SnZnAu₂Te₄ (I4̄2m) / PBEsol / unit cell volume: 494.5 Å³ / number of atoms in the cell: 16
ordered Hf₀.₇₅Ti₀.₂₅N (Pm3̄m) / PBE / unit cell volume (8 atoms): 89.88 Å³
GaAlTeO6 (P42nm) / r2SCAN / unit cell volume: 179.8 Å³ / number of formula units Z: 2
GaIn₄Sb₂As₃ (Cm) / r2SCAN / unit cell volume: 596.7 Å³ / number of formula units Z: 2
RaNa₄P₂ (R3̄m) / r2SCAN+SOC / unit cell volume (hexagonal axes): 550.6 Å³ / number of formula units Z: 3 / volume per atom: 26.22 Å³
Ag₃Y (Fm3̄m) / PBE / unit cell volume: 332.7 Å³ / number of formula units Z: 4
Nb3Pd (Cmmm) / r2SCAN / unit cell volume: 136.7 Å³ / number of atoms in the cell: 8
zinc-blende mercury selenide / PBEsol / unit cell volume (8 atoms): 231.6 Å³ / volume per atom: 28.95 Å³
Al₂NiTi₃ZrHf₂ (Pm) / SevenNet-0 (machine-learned potential) / unit cell volume (Z = 1): 163.4 Å³
CdMgO₂ (Pmmn) / r2SCAN+D3(BJ) / unit cell volume: 88.91 Å³ / number of formula units Z: 2 / volume per atom: 11.11 Å³
Al₃Yb₂Si₃ (Amm2) / r2SCAN / unit cell volume: 300.2 Å³ / number of formula units Z: 2
GaIn₆P₂As₅ (R3m) / PET-MAD-S 1.6 (machine-learned potential) / unit cell volume (hexagonal axes, 42 atoms): 1128 Å³
WMo2AlN4 (P3m1) / MACE-MPA-0 (machine-learned potential) / unit cell volume (8 atoms): 92.08 Å³
shandite Sn₂Ni₃S₂ / PET-OMat-S (machine-learned potential) / unit cell volume (hexagonal axes): 349.4 Å³ / number of formula units Z: 3
ordered Al₀.₆In₀.₂Ga₀.₂N (R3m) / r2SCAN+rVV10 / unit cell volume (hexagonal axes, 30 atoms): 278.7 Å³
Rh₄FeTi₅ (P4/mmm) / r2SCAN / unit cell volume: 144.7 Å³ / number of formula units Z: 1
Ga₅ZnHf₂ (Cmmm) / PET-OMAD-S (machine-learned potential) / unit cell volume: 264.4 Å³ / number of atoms in the cell: 16 / volume per atom: 16.53 Å³
InLi₂AsI₆ (R3̄) / MACE-MPA-0 (machine-learned potential) / unit cell volume (hexagonal axes): 1153 Å³ / number of atoms in the cell: 30 / volume per atom: 38.44 Å³
silver (Ag) (Fm3̄m) / PBEsol / unit cell volume: 66.65 Å³ / number of atoms in the cell: 4
Co3NiSi8 (Cmmm) / SevenNet-l3i5 (machine-learned potential) / unit cell volume: 309.0 Å³ / number of formula units Z: 2
VPS₄ (C2/m) / r2SCAN+rVV10 / unit cell volume: 219.2 Å³ / number of atoms in the cell: 12 / volume per atom: 18.27 Å³
TiZrSi₄ (C2/m) / PET-MAD-S 1.6 (machine-learned potential) / unit cell volume: 371.7 Å³ / number of formula units Z: 4
MgLaNi2Bi2 (P-3m1) / SCAN / unit cell volume: 127.6 Å³ / number of atoms in the cell: 6
MoZr₂N₃ (I4/mmm) / r2SCAN / unit cell volume: 137.8 Å³ / number of formula units Z: 2
NiTiSi₃ (Cmmm) / r2SCAN / unit cell volume: 282.7 Å³ / number of atoms in the cell: 20
zinc tin nitride (ZnSnN₂) (Pm) / r2SCAN / unit cell volume: 217.4 Å³ / number of formula units Z: 4
Mo₆C₂AsP (Amm2) / HISS / unit cell volume: 255.1 Å³ / number of formula units Z: 2
Ga₂ZnIr₄Fe (P4/mmm) / PBEsol / unit cell volume: 107.9 Å³ / number of formula units Z: 1
Ge3SnS3Se (R3m) / HSE06 (remark: doubtful: it relaxed to a cell whose proportions differ from the given one's by over 8%) / unit cell volume (hexagonal axes): 545.1 Å³ / number of formula units Z: 3
ordered Cs₀.₂₅K₀.₅Li₀.₂₅Ge₀.₅Si₀.₅ (Pnma) / r2SCAN / unit cell volume: 997.4 Å³ / number of atoms in the cell: 32
CdI2-type palladium ditelluride / vdW-DF-cx / unit cell volume (3 atoms): 72.42 Å³
Zr₃O₂ (R3̄m) / r2SCAN+rVV10 / unit cell volume (hexagonal axes, 15 atoms): 214.9 Å³